Calculated properties

formula & space group & theory & interband part of Im ε(ω) at a photon energy of 3 eV & interband part of Im ε(ω) at a photon energy of 5 eV \\
\hline
Hf$_{2}$IrZr & P4/mmm, tetragonal & r²SCAN & 13 & 13 \\